Calculated properties

compound	space group	system	theory	remark	result
ordered PbSe$_{0.5}$S$_{0.5}$	R$\bar{3}$m	2:2 superlattice	r2SCAN	-	G$_{H}$ 30.70 GPa; VRH-averaged elastic modulus E 77.55 GPa; Poisson's ratio from the Hill-averaged bulk and shear moduli 0.263; isotropic aggregate V$_{P}$ 3.504 km/s; shear sound speed (polycrystalline) 1.986 km/s; θ$_{D}$ from elastic constants 216.4 K
Co$_{2}$Pt$_{3}$	C2/m	-	EAM (force field)	-	G$_{H}$ 70.98 GPa; VRH-averaged elastic modulus E 195.1 GPa; Poisson's ratio from the Hill-averaged bulk and shear moduli 0.374; isotropic aggregate V$_{P}$ 4.489 km/s; shear sound speed (polycrystalline) 2.012 km/s; θ$_{D}$ from elastic constants 285.1 K
Al4AsSb3	P3m1	-	PBEsol	-	G$_{H}$ 29.57 GPa; VRH-averaged elastic modulus E 75.62 GPa; elastic stiffness constant C$_{11}$ 99.92 GPa; elastic stiffness constant C$_{12}$ 38.56 GPa; elastic stiffness constant C$_{13}$ 29.37 GPa
Al$_{4}$As$_{4}$SZn	R3m	-	MACE-MPA-0 (machine-learned potential)	-	G$_{H}$ 33.39 GPa; VRH-averaged elastic modulus E 87.62 GPa; elastic stiffness constant C$_{11}$ 128.5 GPa; elastic stiffness constant C$_{12}$ 54.81 GPa; elastic stiffness constant C$_{13}$ 46.87 GPa; elastic stiffness constant C$_{33}$ 145.2 GPa
K5H4F	C2/m	-	PET-MAD-S 1.6 (machine-learned potential)	-	G$_{H}$ 13.22 GPa; VRH-averaged elastic modulus E 31.65 GPa; Poisson's ratio from the Hill-averaged bulk and shear moduli 0.197; isotropic aggregate V$_{P}$ 4.544 km/s; shear sound speed (polycrystalline) 2.792 km/s; θ$_{D}$ from elastic constants 330.5 K
AgMg$_{4}$Ti	P4/mmm	-	PET-MAD-S 1.6 (machine-learned potential)	-	G$_{H}$ 23.77 GPa; VRH-averaged elastic modulus E 62.01 GPa; elastic stiffness constant C$_{11}$ 84.95 GPa; elastic stiffness constant C$_{12}$ 31.59 GPa; elastic stiffness constant C$_{13}$ 50.10 GPa; elastic stiffness constant C$_{33}$ 52.15 GPa
PtTa$_{4}$	Fmmm	-	EAM (force field)	doubtful: it relaxed to a cell whose proportions differ from the given one's by over 8%	G$_{H}$ 57.86 GPa; VRH-averaged elastic modulus E 157.8 GPa; Poisson's ratio from the Hill-averaged bulk and shear moduli 0.364; isotropic aggregate V$_{P}$ 3.962 km/s; shear sound speed (polycrystalline) 1.832 km/s; θ$_{D}$ from elastic constants 235.7 K
Zr6InGa2N3	C2/m	-	MACE-MPA-0 (machine-learned potential)	-	G$_{H}$ 58.32 GPa; VRH-averaged elastic modulus E 151.0 GPa; Poisson's ratio from the Hill-averaged bulk and shear moduli 0.295; isotropic aggregate V$_{P}$ 5.358 km/s; shear sound speed (polycrystalline) 2.890 km/s; θ$_{D}$ from elastic constants 375.6 K
K2SrMgP2	P-4m2	-	PBEsol	-	G$_{H}$ 13.28 GPa; VRH-averaged elastic modulus E 34.21 GPa; elastic stiffness constant C$_{11}$ 48.97 GPa; elastic stiffness constant C$_{12}$ 15.13 GPa; elastic stiffness constant C$_{13}$ 16.99 GPa
Co$_{2}$FePt	P4/mmm	-	EAM (force field)	-	G$_{H}$ 48.39 GPa; VRH-averaged elastic modulus E 133.4 GPa; elastic stiffness constant C$_{11}$ 213.3 GPa; elastic stiffness constant C$_{12}$ 166.8 GPa; elastic stiffness constant C$_{13}$ 170.0 GPa; elastic stiffness constant C$_{33}$ 201.6 GPa
Fe$_{4}$Pd$_{3}$Pt$_{2}$	Imm2	-	MACE-MPA-0 (machine-learned potential)	-	G$_{H}$ 73.44 GPa; VRH-averaged elastic modulus E 193.8 GPa; highest Gamma-point phonon wavenumber of the calculated cell 211.5 cm-1; ΔE$_{mix}$ vs. I4/mmm Fe$_{4}$Pd$_{5}$ and I4/mmm Fe$_{4}$Pt$_{5}$ -4.477 meV per atom; Poisson's ratio from the Hill-averaged bulk and shear moduli 0.319; isotropic aggregate V$_{P}$ 4.786 km/s
AgPd$_{2}$V	P4/mmm	-	PET-OMAD-S (machine-learned potential)	-	G$_{H}$ 65.01 GPa; VRH-averaged elastic modulus E 172.8 GPa; elastic stiffness constant C$_{11}$ 282.8 GPa; elastic stiffness constant C$_{12}$ 87.90 GPa; elastic stiffness constant C$_{13}$ 137.3 GPa; elastic stiffness constant C$_{33}$ 228.6 GPa
ordered Hf$_{0.25}$Zr$_{0.75}$Zn	Im$\bar{3}$m	-	MACE-MPA-0 (machine-learned potential)	-	G$_{H}$ 48.59 GPa; VRH-averaged elastic modulus E 126.4 GPa; Poisson's ratio from the Hill-averaged bulk and shear moduli 0.301; isotropic aggregate V$_{P}$ 4.602 km/s; shear sound speed (polycrystalline) 2.457 km/s; θ$_{D}$ from elastic constants 309.5 K
Hf3SnO8	P-43m	-	PET-OMAD-S (machine-learned potential)	-	G$_{H}$ 25.30 GPa; VRH-averaged elastic modulus E 73.11 GPa; elastic stiffness constant C$_{11}$ 255.3 GPa; elastic stiffness constant C$_{12}$ 204.3 GPa; elastic stiffness constant C$_{44}$ 25.19 GPa; Poisson's ratio from the Hill-averaged bulk and shear moduli 0.445
Ag5Pb	R32	-	EAM (force field)	-	G$_{H}$ 15.09 GPa; VRH-averaged elastic modulus E 42.70 GPa; elastic stiffness constant C$_{11}$ 97.12 GPa; elastic stiffness constant C$_{12}$ 77.92 GPa; elastic stiffness constant C$_{13}$ 65.44 GPa; elastic stiffness constant C$_{33}$ 145.6 GPa
Ag$_{2}$CdGeS$_{2}$Te$_{2}$	C2	-	MACE-MPA-0 (machine-learned potential)	-	G$_{H}$ 11.91 GPa; VRH-averaged elastic modulus E 32.43 GPa; highest Gamma-point phonon wavenumber of the calculated cell 295.9 cm-1; Poisson's ratio from the Hill-averaged bulk and shear moduli 0.361; isotropic aggregate V$_{P}$ 3.221 km/s; shear sound speed (polycrystalline) 1.501 km/s
BGa$_{4}$P$_{5}$	R3m	-	PET-OMat-S (machine-learned potential)	-	G$_{H}$ 53.59 GPa; VRH-averaged elastic modulus E 132.7 GPa; elastic stiffness constant C$_{11}$ 155.6 GPa; elastic stiffness constant C$_{12}$ 48.97 GPa; elastic stiffness constant C$_{13}$ 39.78 GPa; elastic stiffness constant C$_{33}$ 193.8 GPa
CFKO$_{3}$Sr	P$\bar{6}$m2	-	PBEsol	-	G$_{H}$ 22.75 GPa; VRH-averaged elastic modulus E 59.08 GPa; elastic stiffness constant C$_{11}$ 86.94 GPa; elastic stiffness constant C$_{12}$ 41.66 GPa; elastic stiffness constant C$_{13}$ 18.68 GPa
ordered Cs$_{0.2}$K$_{0.8}$F	C2/m	-	PET-MAD-S 1.6+D3(BJ) (machine-learned potential)	-	G$_{H}$ 15.37 GPa; VRH-averaged elastic modulus E 40.02 GPa; highest Gamma-point phonon wavenumber of the calculated cell 272.3 cm-1; Poisson's ratio from the Hill-averaged bulk and shear moduli 0.301; isotropic aggregate V$_{P}$ 4.121 km/s; shear sound speed (polycrystalline) 2.197 km/s
LuSnO	P4/nmm	-	MACE-MPA-0 (machine-learned potential)	-	G$_{H}$ 26.86 GPa; VRH-averaged elastic modulus E 71.93 GPa; elastic stiffness constant C$_{11}$ 112.9 GPa; elastic stiffness constant C$_{12}$ 40.90 GPa; elastic stiffness constant C$_{13}$ 59.53 GPa; elastic stiffness constant C$_{33}$ 133.1 GPa
Ba$_{3}$GeO	Pm$\bar{3}$m	-	LDA	-	G$_{H}$ 28.27 GPa; VRH-averaged elastic modulus E 70.68 GPa; elastic stiffness constant C$_{11}$ 94.22 GPa; elastic stiffness constant C$_{12}$ 23.60 GPa; elastic stiffness constant C$_{44}$ 24.35 GPa; Poisson's ratio from the Hill-averaged bulk and shear moduli 0.250
MoNi$_{8}$V	P4/m	-	SevenNet-0 (machine-learned potential)	-	G$_{H}$ 58.61 GPa; VRH-averaged elastic modulus E 160.1 GPa; elastic stiffness constant C$_{11}$ 261.4 GPa; elastic stiffness constant C$_{12}$ 163.6 GPa; elastic stiffness constant C$_{13}$ 177.9 GPa; elastic stiffness constant C$_{33}$ 231.4 GPa
V$_{3}$W$_{2}$	Fmmm	-	MACE-MPA-0 (machine-learned potential)	-	G$_{H}$ 82.57 GPa; VRH-averaged elastic modulus E 223.4 GPa; Poisson's ratio from the Hill-averaged bulk and shear moduli 0.353; isotropic aggregate V$_{P}$ 5.560 km/s; shear sound speed (polycrystalline) 2.651 km/s; θ$_{D}$ from elastic constants 362.3 K
Lu4Pd3PtBi4	P-43m	-	PBEsol	-	G$_{H}$ 42.20 GPa; VRH-averaged elastic modulus E 110.2 GPa; elastic stiffness constant C$_{11}$ 146.2 GPa; elastic stiffness constant C$_{12}$ 69.00 GPa; elastic stiffness constant C$_{44}$ 44.80 GPa; Poisson's ratio from the Hill-averaged bulk and shear moduli 0.306
MgCd4S3Se2	R3m	-	PET-OMAD-S (machine-learned potential)	-	G$_{H}$ 14.74 GPa; VRH-averaged elastic modulus E 40.59 GPa; elastic stiffness constant C$_{11}$ 80.09 GPa; elastic stiffness constant C$_{12}$ 44.76 GPa; elastic stiffness constant C$_{13}$ 39.45 GPa; elastic stiffness constant C$_{33}$ 85.48 GPa
H$_{4}$MgRb$_{2}$	I4/mmm	at the lattice parameters of Cs$_{2}$MgH$_{4}$	PBEsol	-	G$_{H}$ 11.48 GPa; VRH-averaged elastic modulus E 24.89 GPa; elastic stiffness constant C$_{11}$ 33.08 GPa; elastic stiffness constant C$_{12}$ 7.09 GPa; elastic stiffness constant C$_{13}$ 3.50 GPa
AgHg$_{2}$Pd$_{4}$Ta$_{2}$	C2/m	-	PET-OMAD-S (machine-learned potential)	-	G$_{H}$ 49.90 GPa; VRH-averaged elastic modulus E 136.5 GPa; highest Gamma-point phonon wavenumber of the calculated cell 194.3 cm-1; ΔE$_{mix}$ vs. C2/m Ta$_{2}$Pd$_{4}$Hg$_{3}$ and C2/m Ta$_{2}$Pd$_{4}$Ag$_{3}$ 6.457 meV per atom; Poisson's ratio from the Hill-averaged bulk and shear moduli 0.368; isotropic aggregate V$_{P}$ 4.035 km/s
ordered ZnS$_{0.2}$Te$_{0.8}$	R3m	-	PET-MAD-S 1.6 (machine-learned potential)	-	G$_{H}$ 25.83 GPa; VRH-averaged elastic modulus E 66.26 GPa; elastic stiffness constant C$_{11}$ 88.97 GPa; elastic stiffness constant C$_{12}$ 33.33 GPa; elastic stiffness constant C$_{13}$ 28.19 GPa; elastic stiffness constant C$_{33}$ 99.77 GPa
As$_{2}$O$_{6}$PdSr	R3m	-	MACE-MPA-0 (machine-learned potential)	-	G$_{H}$ 17.01 GPa; VRH-averaged elastic modulus E 46.25 GPa; Poisson's ratio from the Hill-averaged bulk and shear moduli 0.359; isotropic aggregate V$_{P}$ 4.283 km/s; shear sound speed (polycrystalline) 2.009 km/s; θ$_{D}$ from elastic constants 260.2 K
CaF$_{6}$HgSr	Imm2	-	LDA	-	G$_{H}$ 34.05 GPa; VRH-averaged elastic modulus E 91.79 GPa; highest Gamma-point phonon wavenumber of the calculated cell 378.0 cm-1; Poisson's ratio from the Hill-averaged bulk and shear moduli 0.348; isotropic aggregate V$_{P}$ 4.983 km/s; shear sound speed (polycrystalline) 2.405 km/s
RhTa	Cmcm	-	PET-MAD-S 1.6 (machine-learned potential)	-	G$_{H}$ 55.10 GPa; VRH-averaged elastic modulus E 152.9 GPa; ΔE (vs. P4/mmm phase) -40.12 meV per atom; Poisson's ratio from the Hill-averaged bulk and shear moduli 0.387; isotropic aggregate V$_{P}$ 4.498 km/s; shear sound speed (polycrystalline) 1.930 km/s
Cd$_{5}$S$_{4}$Te$_{2}$Zn	P3m1	-	PBEsol	-	G$_{H}$ 15.28 GPa; VRH-averaged elastic modulus E 41.80 GPa; elastic stiffness constant C$_{11}$ 71.59 GPa; elastic stiffness constant C$_{12}$ 42.71 GPa; elastic stiffness constant C$_{13}$ 39.27 GPa; elastic stiffness constant C$_{33}$ 92.46 GPa